## ordered Sr0.5Ca0.5N2 (No. 5), under 8 GPa
DFT-r2SCAN results
V/N: 12.8 Å³ per atom

## Ca2NiP2 (No. 12)
DFT-r2SCAN results
V/N: 19.6 Å³ per atom